DFT results

formula	symmetry	method	lattice constant a [Å]	lattice constant b [Å]	lattice constant c [Å]	density [g/cm³]	mean distance to the nearest neighbour [Å]	β of the conventional cell [°]
Cu4 Ge1 Pb1 S4 Se2	Cm, No. 8	r2SCAN	6.683	11.69	6.682	5.486	2.310	108.0